{"compound": "LiNaHgF6", "space_group": "P312", "method": "HSE06", "E_form [eV/atom]": -1.61}
{"compound": "Ba2SrS3", "space_group": "P-3m1", "system": "holes", "method": "r2SCAN+SOC", "thermopower at 600 K for a doping level of 1e+18 cm⁻³ [μV/K]": 711, "thermopower at 600 K for a doping level of 1e+19 cm⁻³ [μV/K]": 513, "thermopower at 600 K for a doping level of 1e+20 cm⁻³ [μV/K]": 321, "thermopower at 600 K for a doping level of 1e+21 cm⁻³ [μV/K]": 162}
{"compound": "LaPt3P", "space_group": "P4mm", "method": "r²SCAN", "minimum platinum–phosphorus bond distance d_min [Å]": 2.29, "minimum lanthanum–platinum bond distance d_min [Å]": 3.01}
{"compound": "Ca5In2", "space_group": "Ibam", "method": "r²SCAN", "remark": "metallic, and in good metals electrons carry most of the heat", "Pugh ratio (K/G)": 1.45, "P-wave velocity VP [km s⁻¹]": 4.21, "transverse sound velocity [km s⁻¹]": 2.52, "mean acoustic wave velocity [km s⁻¹]": 2.79, "Debye temperature TD [K]": 259, "κph,min [W/mK]": 0.50}
{"compound": "AgBi3Ta12O36", "space_group": "P1", "method": "r²SCAN", "E_form [eV/atom]": -2.69}
{"compound": "V3Mo2Rh", "space_group": "P4/mmm", "system": "(110) surface, 4.3 Å film", "method": "r2SCAN+SOC", "remark": "doubtful: it includes the strain energy of another functional's geometry", "surface formation energy [J/m2]": 2.68}
{"compound": "Cr2ZrO8", "space_group": "P-3m1", "method": "r2SCAN and r2SCAN+rVV10", "remark": "has imaginary modes", "static dielectric constant": 17.1}
{"compound": "VF3·3H2O", "space_group": "R3m", "method": "HSE06", "largest magnitude of the magnetisation integrated over one V-centred atomic sphere [μB]": 1.53}
{"compound": "Ta2Li", "space_group": "P21/m", "system": "external pressure of 10 GPa", "method": "GGA-PBEsol", "remark": "without LO-TO splitting", "highest optical phonon frequency at Γ [cm-1]": 489}
{"compound": "FeZrCl6", "space_group": "C2/c", "method": "r2SCAN+U+rVV10", "EFG Vzz (Fe) [×10²¹ V/m²]": 19.9, "EFG asymmetry parameter η at the Fe site": 0.09, "EFG Vzz (Zr) [×10²¹ V/m²]": 0.91, "EFG asymmetry parameter η at the Zr site": 0.08, "magnitude of the Zr quadrupole coupling constant [MHz]": 3.87, "highest Zr NQR frequency [MHz]": 1.16}
{"compound": "Mg4Ag2Au4InGa", "space_group": "P2/m", "method": "HSE06", "average DOS within approximately ±0.4 eV of the Fermi level [states/eV per atom]": 0.216}
{"compound": "Cr4S5", "space_group": "Cmcm", "method": "r²SCAN", "E_form [eV/atom]": -0.94}
{"compound": "TlTi2Br6", "space_group": "C2/m", "method": "r2SCAN+U+rVV10", "VB effective density of states at 300 K [cm^-3]": 2.3e+20, "spacing between the uppermost valence band and the next one of like spin [eV]": 0.40, "energy separation between the spin-up and spin-down valence-band maxima [eV]": 1.57}
{"compound": "BaPrAgSe2S", "space_group": "Cmcm", "method": "r2SCAN+rVV10 shifted to the HSE06 gap", "RI at 589 nm (along a)": 2.80, "refractive index along the b axis at 589 nm": 2.72, "index of refraction along c at a wavelength of 589 nm": 2.72}
{"compound": "Sc3NiPd2Sn3", "space_group": "P-62m", "method": "r²SCAN", "average interband contribution to Im(ε) in the 800–2500 nm range": 24}
{"compound": "L21 Ni2VGa(110) surface", "system": "spin-restricted", "method": "r²SCAN", "surface formation energy [J/m2]": 2.00}
{"compound": "Mg3WO6", "space_group": "R-3", "system": "Al on Mg's site, in the growth that favours it most", "method": "r2SCAN with HSE06 band edges", "formation energy at the VBM for charge state +1 [eV]": -2.62, "formation energy at the VBM for charge state 0 [eV]": 1.30, "formation energy at the VBM for charge state -1 [eV]": 6.80}
{"compound": "NaAg2(100) surface", "space_group": "Fd-3m", "system": "terminated by a half-occupied layer of Ag over Na", "method": "r²SCAN", "mean in-plane tensile surface stress [N/m]": 0.5}
{"compound": "CsCuAsO4", "space_group": "C2/m", "method": "r2SCAN+U", "magnitude of the Cu quadrupole coupling constant [MHz]": 45.7, "highest Cu NQR frequency [MHz]": 23.4, "EFG Vzz (As) [×10²¹ V/m²]": -8.06, "EFG asymmetry parameter η at the As site": 0.62, "magnitude of the As quadrupole coupling constant [MHz]": 60.6, "highest As NQR frequency [MHz]": 32.2}
{"compound": "CaScF5", "space_group": "C2/c", "method": "HSE06", "calculated minimum direct energy gap [eV]": 8.97, "calculated band gap with SOC [eV]": 8.97}
{"compound": "Rb3GdBr6", "space_group": "C2/c", "method": "HSE06", "calculated minimum direct energy gap [eV]": 5.32, "calculated band gap with SOC [eV]": 5.09}
{"compound": "RbY3HfZrO9", "space_group": "P21/m", "method": "GGA-PBEsol", "magnetic moment per atom [Bohr magnetons per atom]": 0.00}
{"compound": "Sc2FeRh5", "space_group": "Pbam", "method": "r²SCAN", "minimum iron–rhodium bond distance d_min [Å]": 2.54, "minimum scandium–rhodium bond distance d_min [Å]": 2.69}
{"compound": "Ca6Pt5", "space_group": "Immm", "method": "r²SCAN", "resistivity × MFP, worst axis [×10⁻¹⁶ Ω m²]": 32.4}